r2SCAN+rVV10 gives zinc manganese gallium selenide (ZnMnGa4Se8) in P-4 a magnetic moment per formula unit of 0.00 μB.

r2SCAN+U predicts that Ni3GeO5 in P2_1 has a magnetic moment per formula unit of 2.00 μB.

r2SCAN gives ytterbium rhodium oxide (YbRhO3) in Cmcm a magnetic moment per formula unit of 0.00 μB.

r2SCAN+U gives Ac2NiMnO6 in R-3 a magnetic moment per formula unit of 5.0 μB.

r2SCAN+rVV10 gives As3S6I in P-1 a magnetic moment per formula unit of 0.00 μB.

PBE predicts that A15 Ta3Sb has a magnetic moment per formula unit of 0.00 μB.

r2SCAN+U+rVV10 predicts that lanthanum vanadium oxide (LaVO3) in C2/c has a magnetic moment per formula unit of 0.00 μB.

RPBE predicts that CsCl-type CoSi in Pm-3m has a magnetic moment per formula unit of 0.67 μB.